Computed values

compound & symmetry & functional & remark & result \\
\hline
Fe$_2$PtPd & Pmmm, #47 & SevenNet-l3i5 (machine-learned potential) & doubtful: it relaxed to a cell whose proportions differ from the given one's by over 8% & unit cell volume (Z = 1) 56.96 Å³ \\
Cs$_4$IrO$_4$ & C2/m, #12 & r2SCAN+rVV10 & - & unit cell volume 431.1 Å³; number of atoms in the cell 18; volume per atom 23.95 Å³ \\
ordered GdInSe$_{2.5}$S$_{0.5}$ & Cm, #8 & HSE06+D3(BJ) & - & volume of the unit cell 545.6 Å³; number of atoms in the cell 20; volume per atom 27.28 Å³ \\
Al$_4$SnSiO$_{10}$ & Amm2, #38 & DFT-LDA & - & unit cell volume 315.4 Å³; number of formula units Z 2; volume per atom 9.855 Å³ \\
D022-type trinickel aluminide & - & MACE-MPA-0 (machine-learned potential) & - & unit cell volume 90.85 Å³; number of formula units Z 2 \\
silicon monosulfide & Cmc2$_1$, #36 & HSE06+D3(BJ) & - & unit cell volume 170.6 Å³; number of formula units Z 4; volume per atom 21.32 Å³ \\
Sc$_3$Ni$_2$Ag$_3$ & P$\bar{6}$2m, #189 & DFT-LDA & - & volume of the unit cell 128.7 Å³; number of formula units Z 1 \\
AgCu$_2$TaS$_4$ & P$\bar{4}$2m, #111 & HSE06 hybrid DFT & - & conventional cell volume (Z = 1) 191.2 Å³ \\
Sr$_2$GaNbO$_6$ & Fm$\bar{3}$m, #225 & r2SCAN meta-GGA & - & unit-cell volume 491.7 Å³; number of atoms in the cell 40 \\
Ti$_2$Pt & Fd$\bar{3}$m, #227 & r2SCAN meta-GGA & - & cell volume V 1616 Å³; number of atoms in the cell 96; volume per atom 16.83 Å³ \\
cadmium silicon phosphide & R3m, #160 & rev-vdW-DF2 & - & volume of the unit cell (hexagonal axes) 265.3 Å³; number of formula units Z 3 \\
Ca2Ir2AlSn3 & Cm & r2SCAN meta-GGA & - & conventional cell volume 345.4 Å³; number of formula units Z 2; volume per atom 21.59 Å³ \\
InGa$_2$AlAs$_4$ & Pm, #6 & PET-MAD-S 1.6 (machine-learned potential) & - & unit cell volume 193.2 Å³; number of formula units Z 1 \\
GaSb3STe2Se3 & Cm & PBE+D3(BJ) & - & unit cell volume 544.5 Å³; number of formula units Z 2 \\
Li$_7$N$_2$Cl & C2/c, #15 & r2SCAN meta-GGA & - & volume of the unit cell (40 atoms) 464.0 Å³; volume per atom 11.60 Å³ \\
magnesium ferrite & Imma, #74 & BLYP & - & cell volume V 303.8 Å³; number of formula units Z 4 \\